- Mg3BN3 (space group P63/mmc): the RPA on formation and cohesion (on r2SCAN's orbitals) cohesive energy by the RPA 4.44 eV per atom, formation energy by the RPA -1.01 eV per atom
- CaCuF6 (space group R-3), -0.8% biaxial strain in the (0001) plane: hybrid DFT (HSE06) net moment 0.12 μB per atom
- nickel phosphide (Ni$_{3}$P$_{2}$) (space group P$\bar{4}$m2), [100] axis strained uniaxially by +3%: DFT-PBEsol volume 11.9 Å³ per atom
- Na$_{4}$In$_{3}$AsS$_{8}$ (space group R$\bar{3}$m): DFT (r2SCAN) energy above hull 35 meV/atom, cohesive energy 3.35 eV/atom, density 3.83 g/cm³
- potassium iron technetium oxide (KFeTc$_{2}$O$_{8}$) (space group C2/m): r2SCAN+U mean Bader charge (K) 0.89 e, mean Bader charge (Fe) 1.64 e, mean Bader charge (Tc) 2.50 e, mean Bader charge (O) -0.94 e
- cadmium gadolinium oxide (CdGd$_{3}$O) (space group R$\bar{3}$m), ε = -3% along [0001], all other strain components zero: DFT-PBEsol net moment 0.00 μB per atom
- spinel ZnSc$_{2}$S$_{4}$: optB88-vdW energy of formation -1.75 eV per atom
- Cu$_{2}$CdSnSe$_{3}$Te (space group P1), Bi at the Sn position, site fraction 1/5: DFT (r2SCAN) lattice constant a 5.960 Å, lattice constant b 5.960 Å, lattice constant c 7.247 Å, mean distance from the doped site to its 4 nearest neighbours 2.842 Å, change in volume per atom 0.912 %
- Na$_{3}$HPo (space group Pm$\bar{3}$m): DFT (r2SCAN) energy above hull 0.0 meV/atom, cohesive energy 2.26 eV/atom, density 4.16 g/cm³, formation energy with spin-orbit coupling -0.664 eV/atom
- gallium arsenide (GaAs), Cl at the As position, site fraction 1/27: BEEF-vdW (remark: doubtful: it includes the strain energy of another functional's geometry) substitution energy 0.56 eV
- V3Mo2Mn (space group Cmmm): DFT (r2SCAN) states at the Fermi level per eV per atom of its element (V 3d) 0.43, states at the Fermi level per eV per atom of its element (Mo 4d) 0.31, states at the Fermi level per eV per atom of its element (Mn 3d) 0.40
- intermetallic Mn$_{3}$Ga$_{4}$ (space group C2/m): r2SCAN+DMFT at 600 K with a fixed double counting resistivity's change with a tenth of the assumed scattering rate 1 %, paramagnet's power factor at 600 K by DMFT 0.0 μW/(cm K²), paramagnet's electronic thermal conductivity at 600 K by DMFT 8.2 W/(m K)
- ordered Al$_{0.5}$In$_{0.5}$GaO$_{3}$ (space group Cm): SevenNet-l3i5+D3(BJ) (machine-learned potential) volume 11.3 Å³ per atom
- HgAsP (space group P1): r2SCAN shifted to the HSE06 gap refractive index at 589 nm (at 50° from b) 4.06, refractive index at 589 nm (at 33° from c) 4.20, refractive index at 589 nm (at 58° from c) 5.10
- LaCeMn2Sb2O2 (space group P4mm): DFT (r2SCAN) mean electron mass 2.60 electron masses
- LiSbBr$_{6}$ (space group C2/m): r2SCAN+rVV10 calculated least direct gap 0.92 eV, calculated band gap with spin-orbit coupling 0.86 eV
- La3Ag8Al3 (space group C2/m): DFT (r2SCAN) interband ε2 (3 eV) 7.6, interband ε2 (5 eV) 6.6
- Rb2TcI4Br2 (space group C2/m): r2SCAN+rVV10 mean electron mass 3.10 electron masses
- CuGaTeSe (space group Cc), Cu antisite on the Ga site, under the most favorable growth conditions for the defect: r2SCAN+rVV10 with HSE06 band edges formation energy with Fermi level at valence band top (charge 0) 1.11 eV, formation energy with Fermi level at valence band top (charge -1) 1.20 eV, formation energy with Fermi level at valence band top (charge -2) 1.61 eV
- strontium titanium vanadium oxide (SrTiV$_{2}$O$_{8}$) (space group P$\bar{3}$m1): DFT (r2SCAN) electrons per atom (filled shells, Ti 3d) 1.9, band centre from the valence band top (filled shells, Ti 3d) -3.52 eV, electrons per atom (filled shells, V 3d) 2.9, band centre from the valence band top (filled shells, V 3d) -3.18 eV, electrons per atom (filled shells, O 2p) 4.8, band centre from the valence band top (filled shells, O 2p) -2.20 eV
- magnesium zinc zirconium oxide (MgZnZrO$_{4}$) (space group Imma): DFT (r2SCAN) distance to the next valence band 0.00 eV
- NiPd3Al4 (space group P4/mmm): DFT (r2SCAN) bulk modulus 173 GPa
- β-Sr2SiO4 (space group P21/c), N on O's site, site 4e at 0.29 0.0 0.57: hybrid DFT (HSE06) emission width at 300 K (electron capture at charge 0) 0.76 eV
- Pm-3m Ti3AlN(100) on Pm-3m RuAl(100): r2SCAN+rVV10 work of separation 7.48 J/m², shortest distance across 2.50 Å, contact potential -0.63 eV
- zinc sulfide (ZnS) (space group F$\bar{4}$3m), N$_{i}$ migration, zinc-blende, 1+ charge state, unpaired electrons: 2: DFT (r2SCAN) (remark: If the spin changes on the way, to 0 unpaired electrons, the barrier in r2SCAN could be as low as 1.32 eV; If the spin changes on the way, to 0 unpaired electrons, the barrier in HSE06 could be as low as 1.35 eV; In r2SCAN, in the smaller cell, this record's own spin lies at only 1.59 eV at the highest saddle of the path with 0 unpaired electrons) migration barrier (in all three dimensions) 1.92 eV
- barium platinum zinc silicide (Ba$_{2}$Pt$_{6}$ZnSi) (space group R$\bar{3}$m): DFT (r2SCAN) electrons per atom (filled shells, Ba 5p) 6.0, band centre from the Fermi level (filled shells, Ba 5p) -13.46 eV, electrons per atom (filled shells, Pt 5d) 9.2, band centre from the Fermi level (filled shells, Pt 5d) -3.02 eV, electrons per atom (filled shells, Zn 3d) 10, band centre from the Fermi level (filled shells, Zn 3d) -6.98 eV
- sellaite (MgF$_{2}$), Sc at the Mg position: hybrid DFT (HSE06) emission width at 300 K (hole capture at charge 0) 0.83 eV
- intermetallic CdBi$_{2}$ (space group I4/mmm): r2SCAN+rVV10 nearest neighbours (Cd–Bi) 2.95 Å
- BaAu2P4 (space group Fddd), Ba vacancy, in the growth that favours it most: r2SCAN with HSE06 band edges (remark: further charges may be stable) formation energy with Fermi level in mid gap 1.07 eV
- lanthanum platinum antimonide (La$_{2}$Pt$_{3}$Sb) (space group Fmmm): DFT (r2SCAN) permittivity at 633 nm (ε1) 0.52, permittivity at 633 nm (ε2) 19
- ordered BaSe$_{0.25}$S$_{0.75}$ (space group P2/m), at T = 600 K: r2SCAN+rVV10 frequency below which heat is carried (50%) 44 cm-1, frequency below which heat is carried (90%) 100 cm-1
- intermetallic PrSn$_{2}$ (space group Cmmm): DFT (r2SCAN) volume 28.6 Å³ per atom